First-principles data

| crystal | symmetry | method | result |
|---|---|---|---|
| SiO2(101) (P4_12_12) deposited on SnO2(101), fit 3 | - | r2SCAN+rVV10 | minimum interfacial distance 1.65 angstrom |
| LiCoC4O4 | No. 215 | HSE06 | theoretical Eg^dir 5.39 eV |